First-principles data

SrCaAsCl in R3m by DFT (PBEsol) -> static εr 14.9
PtN₂O₆ in P2₁/c by r2SCAN+rVV10 -> stiffness coefficient c44 40.5 GPa, stiffness coefficient c55 12.9 GPa, stiffness coefficient c66 13.8 GPa, stiffness coefficient c15 -7.1 GPa, stiffness coefficient c25 -7.7 GPa, stiffness coefficient c35 -13.2 GPa
VCr₃MgS₈ in R3m by HSE06 hybrid DFT -> highest spin magnetic moment among all atomic sites 3.018 μB
TiZnBaSe₄ in P4/nbm by r2SCAN+rVV10 shifted to the HSE06 gap -> static refractive index n(0) 2.39, ion-clamped dielectric constant 5.73, refractive index n (λ = 589 nm) 2.57, long-wavelength birefringence 0.091, Δn(589 nm) 0.118, Abbe number (νd) 9.4
P-4m2 InGaP2(112) [zincblende (110)] on Fd-3m Si(110), fit 2 by r2SCAN+rVV10 -> interfacial work of separation 2.67 J m⁻², d_min across the interface 2.26 Å, potential energy step across the interfacial dipole layer -0.27 eV
rock-salt PbSe in Fm3̄m, cobalt dopant on a lead site (Co_Pb), at the allowed chemical potentials that minimize its formation energy by r2SCAN+rVV10 with HSE06 band edges -> formation energy (EF = Eg/2) 1.10 eV
GaCu₂YCa in Imm2 by r2SCAN meta-GGA -> density of states within about 0.2 eV of the Fermi energy 0.433 states/eV per atom, G_Hill 32.88 GPa, Young's modulus (Voigt–Reuss–Hill average) 85.45 GPa, isotropic Poisson ratio (VRH) 0.299, polycrystalline longitudinal sound velocity 4.583 km/s, polycrystalline shear wave velocity 2.453 km/s
Ni₂Bi₂S₅ in P3 by r2SCAN+rVV10 -> E_form -0.42 eV/atom
Sc₂Zn₂Sr₃As₂O₅ in I4/mmm by HSE06 hybrid DFT -> theoretical smallest direct gap 1.53 eV, theoretical SOC-corrected band gap 1.43 eV
YPd2Au6 in C2/m by r2SCAN meta-GGA -> stiffness coefficient c44 38.1 GPa, stiffness coefficient c55 42.0 GPa, stiffness coefficient c66 56.3 GPa, stiffness coefficient c15 2.2 GPa, stiffness coefficient c25 -0.1 GPa, stiffness coefficient c35 2.9 GPa
Al₆Cu₂NiPt in P3m1 by DFT (PBEsol) -> density of states within about 0.2 eV of the Fermi energy 0.195 states/eV per atom
AlInSe₃ in Cmc2₁, for T = 300 K by r2SCAN+rVV10 -> cutoff frequency for 50% of the phonon heat transport in 100 nm grains 42 cm⁻¹, cutoff frequency for 90% of the phonon heat transport in 100 nm grains 117 cm⁻¹
Rb2HgSnSe4 in I-42m by r2SCAN+rVV10 -> B0 24 GPa
Ga₂PtRhSr in P4/nmm by r2SCAN meta-GGA -> interband ε2 at 3 eV 8.2, interband ε2 at 5 eV 4.9
EuGe3 in P63/mmc by r2SCAN meta-GGA -> total magnetic moment per atom 0.00 Bohr magnetons per atom
Cd₂Na₁₄O₉ in P3̄, magnesium dopant on a sodium site (Mg_Na), 6g (0.04, 0.36, 0.09), in the defect's most favourable growth limit by r2SCAN with HSE06 band edges -> formation energy (EF = Eg/2) 0.13 eV
ordered Ga₀.₂Al₀.₈N in I4/m by DFT (PBEsol) -> B0 257 GPa
Pt₂PdFe in P4/mmm by EAM (force field) -> average volume per atom 13.9 Å3/atom
CuGdSrTe₂S in Cmcm by r2SCAN+rVV10 -> electron effective mass along [100] 0.28 m0, electron effective mass along b 0.64 m0, electron effective mass along the c axis 1.0 m0
CuY₂ in Pnma by r2SCAN meta-GGA -> Y–Cu nearest-neighbor distance 2.76 Å
HfCdO₃ in R3c by MS2 (remark: doubtful: it includes the strain energy of another functional's geometry) -> E_form -2.51 eV/atom
CoNi2Pt in Cm by r2SCAN meta-GGA -> plasma frequency ωp 5.71 eV, rms Fermi velocity ⟨v_F²⟩^(1/2) 3.89 ×10⁵ m/s, product of electrical resistivity ρ and carrier mean free path λ 7.76 ×10⁻¹⁶ Ω m², lowest Drude plasma frequency 5.15 eV, Drude plasma energy (maximum over directions) 6.40 eV, ρ0λ along the best axis 5.90 ×10⁻¹⁶ Ω m²
orthorhombic MgGeN2 in Pna21 by r2SCAN, for one domain at 0 K -> absolute value of the piezoelectric charge constant d33 along the c axis 6.1 pC/N
Na6BeS4 in P63mc by r2SCAN shifted to the HSE06 gap -> ordinary refractive index at 589 nm 1.99, refractive index along the c axis at 589 nm 1.97
Mo₂Cr₂LaSr₃O₁₂ in Pm by r2SCAN+U -> average volume per atom 12.2 Å3/atom
BiLa₄TeS₂ in Imma by r2SCAN+rVV10 -> Fermi-level DOS projected onto La 5d orbitals (per eV per La atom) 0.72, Fermi-level DOS projected onto La 4f orbitals (per eV per La atom) 0.15, Fermi-level DOS projected onto Bi 6s orbitals (per eV per Bi atom) 0.002, Fermi-level DOS projected onto Bi 6p orbitals (per eV per Bi atom) 0.16, Fermi-level DOS projected onto Te 5s orbitals (per eV per Te atom) 0.002, Fermi-level DOS projected onto Te 5p orbitals (per eV per Te atom) 0.090
AuLa₂LiO₂Te₂ in P4̄m2, at the lattice parameters of LiLa₂AuO₂Se₂ by r2SCAN meta-GGA -> reciprocal of the direction-averaged inverse hole effective mass 0.379 m0
Ti₂PbSrO₆ in Pmm2 by N12 -> average volume per atom 12.2 Å3/atom
TiCu₄Se₄ in I4̄2m, free holes by r2SCAN with spin–orbit coupling (remark: The undoped crystal's own electrons and holes change the coefficient by 10 μV/K or more up to 10¹⁸ per cm³ at 900 K, and the second set's often at heavier doping and lower temperature too. Those values hang on the gap, and on giving electrons and holes the same relaxation time. r2SCAN usually makes a gap too narrow. HSE06 gives these bands a gap of 2.05 eV) -> S (300 K, doping 1e+18 cm⁻³) 669 uV/K, S (300 K, doping 1e+19 cm⁻³) 473 uV/K, S (300 K, doping 1e+20 cm⁻³) 289 uV/K, S (300 K, doping 1e+21 cm⁻³) 144 uV/K
Cu3In in I4/mmm by PET-MAD-S 1.6 (machine-learned potential) -> lowest optical phonon frequency at Γ (imaginary shown as negative) 107.6 cm⁻¹
BaZrWO6 in P-31c, electrons by r2SCAN with spin–orbit coupling -> S (600 K, doping 1e+18 cm⁻³) -777 uV/K, S (600 K, doping 1e+19 cm⁻³) -578 uV/K, S (600 K, doping 1e+20 cm⁻³) -380 uV/K, S (600 K, doping 1e+21 cm⁻³) -181 uV/K
Ta₃Li₃OS₂F₁₂ in P4/n by DD-r2SCANH with spin-orbit coupling -> theoretical electronic band gap 6.41 eV